Calculated properties

Task: estimate the rigid-ion Morse (force field) result for CoCa2O3 (C2/m) (remark: not the ground state).
Answer: unit-cell volume (Z = 2) 148.4 Å³

Q: What does r2SCAN give for CaBe2Ge2-type Ni2LaAs2?
A: The unit-cell volume is 170.3 Å³ and the number of atoms in the cell is 10.